Calculations on CH₄FMgNa₃O₇P₂ (space group P2₁/m, #11) with r2SCAN+rVV10 shifted to the HSE06 gap yield a direct absorption edge (α = 1 μm⁻¹) of 7.29 eV, a theoretical optical absorption onset relative to Eg of 0.36 eV, a direct absorption edge (α = 10 μm⁻¹) of 8.54 eV, a direct optical absorption coefficient α at λ = 589 nm of 0.00 per μm and an ideal solar cell efficiency for a 0.5 μm thick absorber with direct absorption only of 0.0 %.
With r2SCAN+rVV10 shifted to the HSE06 gap, we obtain for C₂₀H₃₆Cl₂CuN₁₂O₈ (space group P-1, #2) a direct absorption edge (α = 1 μm⁻¹) of 5.03 eV, a theoretical optical absorption onset relative to Eg of 1.43 eV, a direct absorption edge (α = 10 μm⁻¹) of 5.37 eV, a direct optical absorption coefficient α at λ = 589 nm of 0.00 per μm and an ideal solar cell efficiency for a 0.5 μm thick absorber with direct absorption only of 0.2 %.
With r2SCAN shifted to the HSE06 gap, we obtain for the sodium rhodium fluoride Na₃RhF₆ (space group P2₁/c, #14) a direct absorption edge (α = 1 μm⁻¹) of 4.77 eV, a theoretical optical absorption onset relative to Eg of 0.09 eV, a direct absorption edge (α = 10 μm⁻¹) of 7.92 eV, a direct optical absorption coefficient α at λ = 589 nm of 0.00 per μm and an ideal solar cell efficiency for a 0.5 μm thick absorber with direct absorption only of 0.0 %.
With r2SCAN shifted to the HSE06 gap, we obtain for RbZn₂BO₃Br₂ (space group R32, #155) a direct absorption edge (α = 1 μm⁻¹) of 5.39 eV, a theoretical optical absorption onset relative to Eg of 0.02 eV, a direct absorption edge (α = 10 μm⁻¹) of 6.13 eV, a direct optical absorption coefficient α at λ = 589 nm of 0.00 per μm and an ideal solar cell efficiency for a 0.5 μm thick absorber with direct absorption only of 0.0 %.
With r2SCAN+rVV10 shifted to the HSE06 gap, we obtain for Rb2S2 (space group P-62m) a direct absorption edge (α = 1 μm⁻¹) of 3.65 eV, a theoretical optical absorption onset relative to Eg of 0.98 eV, a direct absorption edge (α = 10 μm⁻¹) of 4.67 eV, a direct optical absorption coefficient α at λ = 589 nm of 0.00 per μm and an ideal solar cell efficiency for a 0.5 μm thick absorber with direct absorption only of 2.7 %.
Calculations on cyclotriborazane (B₃N₃H₁₂) with r2SCAN+rVV10 shifted to the HSE06 gap yield a direct absorption edge (α = 1 μm⁻¹) of 7.44 eV, a theoretical optical absorption onset relative to Eg of 0.14 eV, a direct absorption edge (α = 10 μm⁻¹) of 7.92 eV, a direct optical absorption coefficient α at λ = 589 nm of 0.00 per μm and an ideal solar cell efficiency for a 0.5 μm thick absorber with direct absorption only of 0.0 %.
Calculations on Pb2CdO2I2 (space group C2/m) with r2SCAN+rVV10 shifted to the HSE06 gap yield a direct absorption edge (α = 1 μm⁻¹) of 3.27 eV, a theoretical optical absorption onset relative to Eg of 0.24 eV, a direct absorption edge (α = 10 μm⁻¹) of 3.78 eV, a direct optical absorption coefficient α at λ = 589 nm of 0.00 per μm and an ideal solar cell efficiency for a 0.5 μm thick absorber with direct absorption only of 2.1 %.
Calculations on the cesium potassium scandium fluoride CsK₂ScF₆ (space group P2₁/c, #14) with r2SCAN shifted to the HSE06 gap yield a direct absorption edge (α = 1 μm⁻¹) of 8.64 eV, a theoretical optical absorption onset relative to Eg of 0.25 eV, a direct absorption edge (α = 10 μm⁻¹) of 9.29 eV, a direct optical absorption coefficient α at λ = 589 nm of 0.00 per μm and an ideal solar cell efficiency for a 0.5 μm thick absorber with direct absorption only of 0.0 %.